Computed values

| Compound | Symmetry | Case | lab value | Method | Remark | Computed VBM–CBM gap [eV] |
|---|---|---|---|---|---|---|
| Au2ZnSiS4 | No. 82 | - | - | HSE06 hybrid DFT | - | 1.66 |
| InGeTe3 | P-31m | - | - | BEEF-vdW | - | 0.34 |
| C28H14Cl2N4 | No. 2 | (001) plane strained biaxially by +2.25% | - | CAM-B3LYP | doubtful: the k-mesh, or the interpolation on it, may be too coarse | 1.65 |
| InVF3 | No. 221 | - | - | HSE06 hybrid DFT | - | 2.23 |
| lithium metaplumbate | No. 15 | - | - | DFT (PBEsol) | - | 1.31 |
| CaTiBr6 | No. 148 | - | - | DFT-LDA | - | 1.24 |
| Ce6TaO12 | R-3 | - | - | HSE06 hybrid DFT | - | 0.00 |
| Li7Cu | Cmmm | +3% shear strain between [010] and [100] | - | HSE06 hybrid DFT | doubtful: it relaxed to a cell whose proportions differ from the given one's by over 8% | 0.00 |
| GeSi5 | No. 13 | - | - | HSE06 hybrid DFT | - | 1.09 |
| zincblende cadmium selenide | No. 216 | under uniaxial strain of +3% in the [111] direction, other dimensions fixed | unstrained CdSe (sphalerite, F-43m): band gap 1.7 eV (300 K, direct) | GLLB-SC | - | 1.24 |
| Na2CeNpS4 | P2/m | - | - | r2SCAN meta-GGA | - | 0.83 |
| AlSi3 | No. 122 | - | - | r2SCAN meta-GGA | - | 0.00 |
| Li2MgUS4 | P2/m | - | - | HSE06 hybrid DFT | - | 2.13 |
| Hg2CrTa2Se6 | C2/m | - | - | HSE06 hybrid DFT | - | 0.00 |
| C28H18Br4CuF2N2O2 | No. 5 | - | - | HSE06 hybrid DFT | - | 2.96 |
| Zr3S3Se2Te | No. 156 | (0001) plane strained biaxially by -2.4% | - | HSE06+D3(BJ) | - | 0.00 |
| actinium sulfide | No. 167 | - | - | HSE06 hybrid DFT | - | 3.99 |
| fergusonite YNbO4 | C2/c | - | optical gap 4.4 eV (luminescence excitation spectrum) | HSE06 hybrid DFT | - | 5.13 |
| Zn2CdS2Se | No. 36 | - | - | mTASK | - | 3.30 |
| Ba2Cd3In | No. 8 | - | - | r2SCAN meta-GGA | - | 0.00 |
| NbGeP | P4/nmm | - | - | HSE06 hybrid DFT | - | 0.00 |
| Y4Rh5In | No. 123 | - | - | r2SCAN meta-GGA | - | 0.00 |
| LaMg3Sb5Se6S6 | No. 8 | - | - | r2SCANh | - | 2.23 |
| Ca2ZrNi9 | No. 166 | - | - | r2SCAN meta-GGA | - | 0.00 |